Simulation summary

| compound | symmetry | theory | CV at 50 K [J/(mol K)] | CV at 100 K [J/(mol K)] | CV at 200 K [J/(mol K)] | CV at 298 K [J/(mol K)] | CV at 600 K [J/(mol K)] | CV at 1000 K [J/(mol K)] |
|---|---|---|---|---|---|---|---|---|
| RbCsTeSe | P3m1, trigonal | r2SCAN+rVV10 | 69.6 | 88.8 | 96.4 | 98.4 | 99.2 | 99.6 |
| RhSF | P3m1, trigonal | r2SCAN+rVV10 | 9.6 | 28.2 | 53.7 | 63.6 | 71.7 | 73.8 |
| Cs2P2Se6 | Immm, orthorhombic | r2SCAN+rVV10 | 120 | 173 | 214 | 231 | 244 | 247 |
| Sr2HoNbO6 | P21/c | r2SCAN meta-GGA | 42 | 102 | 172 | 205 | 236 | 244 |
| strontium zinc bismuth nitride Sr2ZnBiN | P2_1/m, monoclinic | r2SCAN+rVV10 | 49.0 | 85.0 | 108.0 | 115.5 | 122.0 | 123.5 |
| CrCuTeO6 | P4_2nm, tetragonal | r2SCAN meta-GGA | 14.4 | 56.7 | 126.9 | 165.6 | 206.1 | 217.8 |
| ZnAl2Se2S2 | C2 | r2SCAN meta-GGA | 39.9 | 86.1 | 135.1 | 154.0 | 168.7 | 172.2 |
| calcium magnesium arsenide CaMg5As4 | P-3m1, trigonal | r2SCAN meta-GGA | 59 | 144 | 211 | 231 | 245 | 248 |
| GdO2H2Cl | P2_1/m, monoclinic | r2SCAN meta-GGA | 19.8 | 47.4 | 82.2 | 101.4 | 123.0 | 131.4 |
| TaO2 | I41/a | r2SCAN meta-GGA | 8.4 | 23.7 | 45.3 | 57.0 | 69.3 | 72.6 |
| MnSrSbF | P4/nmm, tetragonal | r2SCAN meta-GGA | 32.4 | 66.4 | 88.8 | 94.4 | 98.4 | 99.2 |
| thallium nickel sulfide TlNi2S2 | I4/mmm, tetragonal | r2SCAN meta-GGA | 47.0 | 80.0 | 108.5 | 117.0 | 122.5 | 124.0 |
| potassium europium iodide KEu2I5 | P2_1/c, monoclinic | r2SCAN+rVV10 | 137.6 | 180.0 | 194.4 | 196.8 | 199.2 | 199.2 |
| protactinium oxytribromide (PaOBr3) | C2/m, monoclinic | r2SCAN+rVV10 | 56.5 | 85.5 | 107.0 | 115.0 | 122.0 | 123.5 |
| NaYSiS4 | P21 | r2SCAN meta-GGA | 42.7 | 91.7 | 136.5 | 153.3 | 168.7 | 172.2 |
| Ga2CaAs2O7 | R32, rhombohedral | r2SCAN meta-GGA | 49 | 112 | 186 | 228 | 276 | 290 |